Formula & Space group & Theory & Remark & Magnetic moment [Bohr magnetons per atom] \\
\hline
Sr11Sb10 & Immm, no. 71 & r²SCAN+rVV10 & - & 0.00 \\
Sr2LaFe3O9 & P-3m1 & r²SCAN+U & - & 0.00 \\
SmLa3N4 & Pm-3m, no. 221 & GGA-PBEsol & - & 0.63 \\
PtCuRb2O4 & Amm2, no. 38 & r²SCAN & - & 0.00 \\
europium digermanide (EuGe2) & Cmmm, no. 65 & r²SCAN & - & 0.00 \\
BeLi3C2 & Cm, no. 8 & vdW-DF-cx & - & 0.00 \\
sodium antimony hexafluoride (NaSbF6) & Fm-3m, no. 225 & r²SCAN & - & 0.00 \\
manganese diphosphide (MnP2) & P6/mmm, no. 191 & vdW-DF & not the ground state & 0.00 \\